Simulation summary

Calculations on orthorhombic lead calcium zirconium oxide PbCaZr$_{2}$O$_{6}$ (Cmmm) with DFT (PBE) yield a unit cell volume (Z = 2) of 279.7 Å³ and a volume per atom of 13.98 Å³.